{"formula": "Ag3Rh", "sg": "Pm-3m, No. 221", "xc": "PBEsol", "unit cell volume [Å³]": 63.41, "number of atoms in the cell": 4, "volume per atom [Å³]": 15.85}
{"formula": "CsGdCo4Si4", "sg": "P4/mmm, No. 123", "xc": "r2SCAN", "unit cell volume (Z = 1) [Å³]": 182.7}